DFT results

## Ta₅Nb₂Ni₆ intermetallic (space group R3̄m)
r²SCAN results
states at Fermi level with spin-orbit coupling: 1.05 per eV per atom
cohesive energy with spin-orbit coupling: 6.24 eV/atom

## copper magnesium indium sulfide (CuMg₂InS₄) (space group I4̄2m)
r2SCAN shifted to the HSE06 gap results
refractive index at 589 nm (across c): 2.44
refractive index at 589 nm (along c): 2.33

## Rb2Nb(IO3)6 (space group R-3)
r²SCAN results
other spins edge below the valence band top: 2.90 eV
other spins edge above the conduction band bottom: 0.21 eV

## calcium vanadium oxide (Ca₆VO₈) (space group Fm3̄m), bands: r2scan, kelvin: 600
r2SCAN+DMFT on the frontier bands at 600 K results
instantaneous local moment along one axis by DMFT on the frontier bands: 1 μB

## BTe (space group Fmm2)
rev-vdW-DF2 results
remark: doubtful
hole mass (harmonic mean over directions): 0.281 m_e

## Ce₃Si₂S₈Cl (space group C2/c)
r²SCAN results
energy above hull: 0.0 meV/atom
cohesive energy: 5.08 eV/atom
density: 3.83 g/cm³
lab value: density = 3.904 g/cm³ (monoclinic, single crystal, X-ray density)

## CaLaPd8B2 (space group P6/mmm)
r²SCAN results
mean Bader basin volume (Ca): 14.6 Å³
mean Bader basin volume (La): 19.7 Å³
mean Bader basin volume (Pd): 18.5 Å³
mean Bader basin volume (B): 7.2 Å³

## Cs₄HF₃ (space group Pm3̄m)
HSE06 results
calculated band gap: 3.84 eV

## As₂O₅ (space group P4₁2₁2), nitrogen incorporated on the oxygen sublattice, site 8b at 0.02 0.76 0.67
r2SCAN with HSE06 band edges results
unpaired electrons (charge +3): 0.00
unpaired electrons (charge 0): 1
unpaired electrons (charge -1): 0.00

## KLiSi2O5 (space group P21)
r²SCAN results
remark: signs depend on the cell's orientation
piezoelectric stress coefficient (e34): 0.03 C/m²
piezoelectric stress coefficient (e36): 0.04 C/m²

## TiCo₂Ga deposited on GaN(0001̄)
r²SCAN results
interface energy: 0.73 J/m²

## Rb₂Li₂GeO₄ (space group P1̄), (010) slab, O-terminated, with Rb beneath, from the bulk band edges
r²SCAN results
surface electron affinity: -0.33 eV

## zirconium indium carbide (Zr₃InC₂) (space group P6₃/mmc)
r²SCAN results
permittivity at 633 nm (ε1): 6.4
permittivity at 633 nm (ε2): 19

## ZrNiZn₅ intermetallic (space group P4/mmm)
r²SCAN results
volume: 15.6 Å³ per atom

## beryllium phosphide (BeP₂) (space group P4₁2₁2), (001) slab, BeP-terminated, with 2 P beneath, from the bulk band edges
HSE06 results
surface ionization energy: 5.81 eV

## RbDy2Ag3Te5 (space group Cmcm)
r2SCAN+rVV10 results
mean Bader basin volume (Rb): 28.4 Å³
mean Bader basin volume (Ag): 22.6 Å³
mean Bader basin volume (Dy): 17.8 Å³
mean Bader basin volume (Te): 39.8 Å³

## MgCN₂ (space group R3̄m)
G0W0 from r2SCAN results
calculated band gap by G0W0: 6.73 eV

## Rb7NbAs4 (space group Pmn21)
r2SCAN+rVV10 results
shear modulus: 6 GPa
Young's modulus: 17 GPa

## D03 TaW₃
r²SCAN results
mean phonon frequency (Ta): 166 cm-1
mean phonon frequency (W): 161 cm-1

## Pd9Zn2Sb (space group P4/mmm)
r²SCAN results
plasma frequency: 3.87 eV
rms Fermi velocity: 3.13 ×10⁵ m/s
resistivity times mean free path: 12.5 ×10⁻¹⁶ Ω m²
lowest plasma frequency: 3.78 eV
highest plasma frequency: 3.91 eV
resistivity times mean free path along best axis: 12.0 ×10⁻¹⁶ Ω m²

## SrSbO₂Cl (space group Cmcm)
r²SCAN results
energy above hull: 0.0 meV/atom
cohesive energy: 4.58 eV/atom
density: 4.89 g/cm³
formation energy with spin-orbit coupling: -2.312 eV/atom

## Ag2Al7 (space group P-31m)
GGA-PBEsol results
lowest optical phonon at the zone centre (negative if imaginary): 74.48 cm⁻¹
resistivity from phonons at 300 K (in the basal plane): 6.884 μΩ cm
resistivity from phonons at 300 K (along c): 7.963 μΩ cm
electron-phonon coupling constant λ: 0.440
electrons' mean free path at 300 K: 12.25 nm

## IrGe4 (space group Ccce), (001) surface, 11.4 Å film
vdW-DF3-opt1 results
density of states within about 0.2 eV of the Fermi level: 0.451 states/eV per atom

## HfIn intermetallic (space group R3̄m), (011̄2) slab
r²SCAN results
work function: 4.16 eV